Calculated properties

Task: estimate the DFT-r2SCAN result for Y₃Zn in Pm3̄m.
Answer: crystal density 5.08 g/cm^3, atomisation energy per atom 3.46 eV per atom and total density of states (TDOS) at EF 1.10 per eV per atom

Task: estimate the r²SCAN+U+rVV10 result for vanadium tetrafluoride (VF₄) in I4/mmm.
Answer: crystal density 3.60 g/cm^3
Experiment gives VF4 (hexagonal) a density of 3150 kg/m³, or 3.15 g/cm³.

Task: estimate the r²SCAN+rVV10 result for BaAu₂ in P6/mmm.
Answer: crystal density 10.66 g/cm^3, atomisation energy per atom 4.06 eV per atom and total density of states (TDOS) at EF 0.29 per eV per atom

Q: What does DFT-r2SCAN give for ScHfIr₈ in Amm2 (without spin polarization)?
A: The crystal density is 19.47 g/cm^3, the atomisation energy per atom is 7.33 eV per atom and the total density of states (TDOS) at EF is 0.744 per eV per atom.

Task: estimate the r²SCAN+rVV10 result for NaCu2TaSe4 in P-42m.
Answer: crystal density 4.84 g/cm^3 and atomisation energy per atom 4.29 eV per atom

Q: What does DFT-r2SCAN give for DyOsB₂ in Pnma?
A: The crystal density is 12.56 g/cm^3, the energy above the convex hull of competing phases is -6 meV/atom and the total density of states (TDOS) at EF is 0.37 per eV per atom.

Q: What does DFT-PBE give for Re3P in I-42m?
A: The crystal density is 17.28 g/cm^3, the energy above the convex hull of competing phases is 180 meV/atom, the atomisation energy per atom is 6.80 eV per atom and the total density of states (TDOS) at EF is 0.79 per eV per atom.

Q: What does DFT-PBE give for Na6O(CO3)2 in P-3?
A: The crystal density is 2.23 g/cm^3, the energy above the convex hull of competing phases is 57 meV/atom and the atomisation energy per atom is 4.52 eV per atom.

Task: estimate the DFT-PBE result for FeVMoO7 in Pm.
Answer: crystal density 1.57 g/cm^3, energy above the convex hull of competing phases 49 meV/atom and atomisation energy per atom 5.73 eV per atom

Task: estimate the r²SCAN+U result for Ca₂YMoO₆ in P2₁/c.
Answer: crystal density 4.63 g/cm^3 and energy above the convex hull of competing phases 30 meV/atom

Q: What does DFT-r2SCAN give for olivine-type Mg₂SiS₄?
A: The crystal density is 2.43 g/cm^3, the energy above the convex hull of competing phases is -44 meV/atom and the atomisation energy per atom is 4.17 eV per atom.

Task: estimate the DFT-PBE result for thallium hexafluoroaluminate (Tl₃AlF₆) in P3̄m1.
Answer: crystal density 6.30 g/cm^3, energy above the convex hull of competing phases 2 meV/atom and atomisation energy per atom 4.14 eV per atom

Task: estimate the DFT-r2SCAN result for KMo₂Cl₃F₄ in C2.
Answer: crystal density 3.44 g/cm^3 and atomisation energy per atom 4.08 eV per atom

Q: What does r²SCAN+rVV10 give for KNa₂Nb₃O₉ in P3c1?
A: The crystal density is 4.57 g/cm^3, the energy above the convex hull of competing phases is 15 meV/atom and the atomisation energy per atom is 6.06 eV per atom.

Task: estimate the r²SCAN+D4 result for BiAsI5Cl in P-1.
Answer: crystal density 4.94 g/cm^3

Q: What does r²SCAN+rVV10 give for GeAs2Te2 in C2/m?
A: The crystal density is 5.35 g/cm^3, the energy above the convex hull of competing phases is 68 meV/atom, the atomisation energy per atom is 3.01 eV per atom and the total density of states (TDOS) at EF is 0.17 per eV per atom.

Task: estimate the DFT-PBE result for monoclinic yttrium niobate.
Answer: crystal density 5.40 g/cm^3 and atomisation energy per atom 7.12 eV per atom
Experimentally, it has a density of 5.52 g/cm³.

Q: What does DFT-PBE give for Pb2CdF6 in P-3m1?
A: The crystal density is 7.12 g/cm^3, the energy above the convex hull of competing phases is 14 meV/atom and the atomisation energy per atom is 3.80 eV per atom.

Task: estimate the r²SCAN+rVV10 result for KAs₂BrCl₆ in Ima2.
Answer: crystal density 2.65 g/cm^3, energy above the convex hull of competing phases 21 meV/atom and atomisation energy per atom 2.75 eV per atom

Task: estimate the r²SCAN+U result for Li4Ti3O8 in C2.
Answer: crystal density 3.51 g/cm^3 and energy above the convex hull of competing phases 44 meV/atom

Q: What does r²SCAN+rVV10 give for TaRhSn in P6₃/mmc?
A: The crystal density is 13.09 g/cm^3, the energy above the convex hull of competing phases is 203 meV/atom, the atomisation energy per atom is 6.14 eV per atom and the total density of states (TDOS) at EF is 0.61 per eV per atom.

Task: estimate the DFT-r2SCAN result for 1T-tantalum carbosulfide.
Answer: crystal density 8.75 g/cm^3, atomisation energy per atom 6.95 eV per atom and total density of states (TDOS) at EF 0.27 per eV per atom

Task: estimate the r²SCAN+rVV10 result for ordered Cd₀.₅Zn₀.₅Cl₂ in P2/m.
Answer: crystal density 3.59 g/cm^3 and energy above the convex hull of competing phases 15 meV/atom

Task: estimate the r²SCAN+rVV10 result for RbGe₃As₃ in Pnma.
Answer: crystal density 4.80 g/cm^3, energy above the convex hull of competing phases -10 meV/atom and atomisation energy per atom 3.43 eV per atom

Q: What does r²SCAN+rVV10 give for LiHgSbS₃ in Cc?
A: The crystal density is 5.20 g/cm^3, the energy above the convex hull of competing phases is 29 meV/atom and the atomisation energy per atom is 2.97 eV per atom.

Q: What does HSEsol give for KAgCl3 in I4/m?
A: The crystal density is 3.34 g/cm^3 and the energy above the convex hull of competing phases is 7 meV/atom.

Q: What does r²SCAN+rVV10 give for RbK₂Br₃ in I4/m?
A: The crystal density is 2.81 g/cm^3, the energy above the convex hull of competing phases is 46 meV/atom and the atomisation energy per atom is 3.12 eV per atom.

Q: What does DFT-r2SCAN give for vanadium antimonate (VSbO₄) in I4₁/a?
A: The crystal density is 5.46 g/cm^3 and the atomisation energy per atom is 5.07 eV per atom.
Measurements on VSbO4 (P42/mnm) find a density of 5980 kg/m³.

Q: What does r²SCAN+rVV10 give for Sr2PbSe2S in Imm2?
A: The crystal density is 5.45 g/cm^3 and the atomisation energy per atom is 4.41 eV per atom.

Q: What does r²SCAN+D4 give for BiBrCl2 in C2/m?
A: The crystal density is 4.72 g/cm^3.

Q: What does DFT-r2SCAN give for YPtSn in Pnma?
A: The crystal density is 10.21 g/cm^3, the energy above the convex hull of competing phases is 12 meV/atom, the atomisation energy per atom is 5.52 eV per atom and the total density of states (TDOS) at EF is 0.42 per eV per atom.

Task: estimate the r²SCAN+U result for Bi₂CoFeO₆ in P2₁/c.
Answer: crystal density 8.76 g/cm^3